CSi3 [P3m1] / PET-MAD-S 1.6 (machine-learned potential) / volume of the conventional unit cell 58.18 Å³ / number of formula units Z 1
Hg4SeTe3 [P-43m] / Stillinger-Weber (force field) / volume of the conventional unit cell 258.0 Å³ / number of formula units Z 1
Na3Mg2TcO6 [C2/m] / r2SCAN meta-GGA / volume of the conventional unit cell (Z = 2) 256.6 Å³ / volume per atom 10.69 Å³
ordered Mo0.5W1.5IrCu [C222] / MACE-MPA-0 (machine-learned potential) / volume of the conventional unit cell (16 atoms) 232.5 Å³
KCuC2 [P4/mmm] / PBEsol+D3 / volume of the conventional unit cell (4 atoms) 85.56 Å³ / volume per atom 21.39 Å³
Pt3Si [C2/m] / r2SCAN+D3(BJ)-ATM / volume of the conventional unit cell 236.4 Å³ / number of formula units Z 4 / volume per atom 14.78 Å³
Cu8Sn3MoS12 [P1] / B3LYP / volume of the conventional unit cell 507.4 Å³ / number of formula units Z 1
Sr2Mg2HfScPt4 [C222] / r2SCAN meta-GGA / volume of the conventional unit cell 448.9 Å³ / number of formula units Z 2
Ba3PBi [P-6m2] / r2SCAN meta-GGA / volume of the conventional unit cell (5 atoms) 248.6 Å³
ScNiGa5 [P4/mmm] / r2SCAN meta-GGA / volume of the conventional unit cell (7 atoms) 111.7 Å³ / volume per atom 15.96 Å³
K2CoF2Br2 [C2/m] / r2SCAN+rVV10 / volume of the conventional unit cell 305.7 Å³ / number of formula units Z 2
IrRh2Co4 [Imm2] / GGA-PBEsol / volume of the conventional unit cell (Z = 2) 167.4 Å³